* Mn3Co20B6 (space group Fm-3m): DFT-r2SCAN S_vib at 50 K 29 J/(mol K), S_vib at 100 K 154 J/(mol K), S_vib at 200 K 441 J/(mol K), S_vib at 298 K 670 J/(mol K), S_vib at 600 K 1131 J/(mol K), S_vib at 1000 K 1491 J/(mol K)
* CrBON (space group Pmc21): DFT-r2SCAN S_vib at 50 K 1.2 J/(mol K), S_vib at 100 K 6.4 J/(mol K), S_vib at 200 K 24.4 J/(mol K), S_vib at 298 K 44.4 J/(mol K), S_vib at 600 K 95.6 J/(mol K), S_vib at 1000 K 141.6 J/(mol K)
* La2OS2 (space group P21/c): DFT-r2SCAN S_vib at 50 K 14.0 J/(mol K), S_vib at 100 K 48.0 J/(mol K), S_vib at 200 K 109.0 J/(mol K), S_vib at 298 K 152.5 J/(mol K), S_vib at 600 K 235.5 J/(mol K), S_vib at 1000 K 298.0 J/(mol K)
* SrLa2Se4 (space group I-42d): r²SCAN+rVV10 S_vib at 50 K 35.7 J/(mol K), S_vib at 100 K 109.2 J/(mol K), S_vib at 200 K 214.2 J/(mol K), S_vib at 298 K 280.7 J/(mol K), S_vib at 600 K 400.4 J/(mol K), S_vib at 1000 K 489.3 J/(mol K)
* Y3ONSe2 (space group C2/m): DFT-r2SCAN S_vib at 50 K 16.8 J/(mol K), S_vib at 100 K 60.2 J/(mol K), S_vib at 200 K 138.6 J/(mol K), S_vib at 298 K 196.0 J/(mol K), S_vib at 600 K 309.4 J/(mol K), S_vib at 1000 K 396.2 J/(mol K)
* AlSb: r²SCAN+rVV10 S_vib at 50 K 8.8 J/(mol K), S_vib at 100 K 23.2 J/(mol K), S_vib at 200 K 47.2 J/(mol K), S_vib at 298 K 64.4 J/(mol K), S_vib at 600 K 97.6 J/(mol K), S_vib at 1000 K 122.6 J/(mol K); vs measured: standard entropy 63 J/(mol K) (zincblende, 298 K)
* Sc2O2S (space group P63/mmc): DFT-r2SCAN S_vib at 50 K 2.0 J/(mol K), S_vib at 100 K 15.0 J/(mol K), S_vib at 200 K 54.5 J/(mol K), S_vib at 298 K 90.5 J/(mol K), S_vib at 600 K 167.5 J/(mol K), S_vib at 1000 K 228.5 J/(mol K); vs measured: standard entropy 90.8 J/(mol K) (hexagonal, 298 K)
* Mg2SiSe4 (space group Pnma): DFT-r2SCAN S_vib at 50 K 23.8 J/(mol K), S_vib at 100 K 75.6 J/(mol K), S_vib at 200 K 162.4 J/(mol K), S_vib at 298 K 224.0 J/(mol K), S_vib at 600 K 340.2 J/(mol K), S_vib at 1000 K 427.7 J/(mol K)
* Cs3Mo2Br9 (space group P63/mmc): r²SCAN+U+rVV10 S_vib at 50 K 146 J/(mol K), S_vib at 100 K 314 J/(mol K), S_vib at 200 K 528 J/(mol K), S_vib at 298 K 662 J/(mol K), S_vib at 600 K 902 J/(mol K), S_vib at 1000 K 1079 J/(mol K)
* MgZn2Se3 (space group Cc): DFT-r2SCAN S_vib at 50 K 27.0 J/(mol K), S_vib at 100 K 75.6 J/(mol K), S_vib at 200 K 154.8 J/(mol K), S_vib at 298 K 209.4 J/(mol K), S_vib at 600 K 310.2 J/(mol K), S_vib at 1000 K 386.4 J/(mol K)
* ZrPN3 (space group C2/c): DFT-r2SCAN S_vib at 50 K 3.0 J/(mol K), S_vib at 100 K 13.0 J/(mol K), S_vib at 200 K 40.0 J/(mol K), S_vib at 298 K 67.0 J/(mol K), S_vib at 600 K 133.0 J/(mol K), S_vib at 1000 K 190.5 J/(mol K)
* SrCa2S3 (space group Immm): DFT-r2SCAN S_vib at 50 K 11.4 J/(mol K), S_vib at 100 K 51.0 J/(mol K), S_vib at 200 K 127.2 J/(mol K), S_vib at 298 K 180.6 J/(mol K), S_vib at 600 K 281.4 J/(mol K), S_vib at 1000 K 357.0 J/(mol K)
* AmOBr (space group P4/nmm): r²SCAN+rVV10 S_vib at 50 K 15.3 J/(mol K), S_vib at 100 K 40.5 J/(mol K), S_vib at 200 K 78.0 J/(mol K), S_vib at 298 K 104.1 J/(mol K), S_vib at 600 K 153.6 J/(mol K), S_vib at 1000 K 191.4 J/(mol K)
* VSe4 (space group C2/c): r²SCAN+rVV10 S_vib at 50 K 26.5 J/(mol K), S_vib at 100 K 68.5 J/(mol K), S_vib at 200 K 133.5 J/(mol K), S_vib at 298 K 178.5 J/(mol K), S_vib at 600 K 262.0 J/(mol K), S_vib at 1000 K 325.0 J/(mol K)
* Ti3Ni4Bi4 (space group I-42m): DFT-r2SCAN S_vib at 50 K 40 J/(mol K), S_vib at 100 K 124 J/(mol K), S_vib at 200 K 270 J/(mol K), S_vib at 298 K 368 J/(mol K), S_vib at 600 K 553 J/(mol K), S_vib at 1000 K 693 J/(mol K)
* SrCa3Si2 (space group Pmc21): DFT-r2SCAN S_vib at 50 K 21.0 J/(mol K), S_vib at 100 K 69.6 J/(mol K), S_vib at 200 K 150.6 J/(mol K), S_vib at 298 K 205.2 J/(mol K), S_vib at 600 K 307.2 J/(mol K), S_vib at 1000 K 382.8 J/(mol K)
* K2Mo2O7 (space group P-1): DFT-r2SCAN S_vib at 50 K 31 J/(mol K), S_vib at 100 K 90 J/(mol K), S_vib at 200 K 191 J/(mol K), S_vib at 298 K 270 J/(mol K), S_vib at 600 K 432 J/(mol K), S_vib at 1000 K 564 J/(mol K)
* BaYSe2F (space group P4/mmm): r²SCAN+rVV10 S_vib at 50 K 39.0 J/(mol K), S_vib at 100 K 91.0 J/(mol K), S_vib at 200 K 162.0 J/(mol K), S_vib at 298 K 208.0 J/(mol K), S_vib at 600 K 292.5 J/(mol K), S_vib at 1000 K 355.5 J/(mol K)
* BaLaBiNiO6 (space group P1): r²SCAN+U S_vib at 50 K 21 J/(mol K), S_vib at 100 K 72 J/(mol K), S_vib at 200 K 170 J/(mol K), S_vib at 298 K 248 J/(mol K), S_vib at 600 K 407 J/(mol K), S_vib at 1000 K 530 J/(mol K)
* BaMnAsO6 (space group P312): r²SCAN+U S_vib at 50 K 17.1 J/(mol K), S_vib at 100 K 51.3 J/(mol K), S_vib at 200 K 119.7 J/(mol K), S_vib at 298 K 180.9 J/(mol K), S_vib at 600 K 314.1 J/(mol K), S_vib at 1000 K 423.0 J/(mol K)
* Y2HfO5 (space group Pnma): DFT-r2SCAN S_vib at 50 K 9.6 J/(mol K), S_vib at 100 K 39.2 J/(mol K), S_vib at 200 K 107.2 J/(mol K), S_vib at 298 K 164.0 J/(mol K), S_vib at 600 K 286.4 J/(mol K), S_vib at 1000 K 384.0 J/(mol K)
* K2EuF6 (space group Immm): DFT-r2SCAN S_vib at 50 K 21.6 J/(mol K), S_vib at 100 K 77.4 J/(mol K), S_vib at 200 K 182.7 J/(mol K), S_vib at 298 K 260.1 J/(mol K), S_vib at 600 K 408.6 J/(mol K), S_vib at 1000 K 522.0 J/(mol K)
* Ag2BiAlS4 (space group Pmn21): DFT-r2SCAN S_vib at 50 K 62.4 J/(mol K), S_vib at 100 K 128.8 J/(mol K), S_vib at 200 K 228.8 J/(mol K), S_vib at 298 K 299.2 J/(mol K), S_vib at 600 K 432.0 J/(mol K), S_vib at 1000 K 532.0 J/(mol K)
* monoclinic wolframite ScNbO4: DFT-r2SCAN S_vib at 50 K 4.2 J/(mol K), S_vib at 100 K 19.8 J/(mol K), S_vib at 200 K 63.6 J/(mol K), S_vib at 298 K 103.2 J/(mol K), S_vib at 600 K 192.0 J/(mol K), S_vib at 1000 K 264.6 J/(mol K)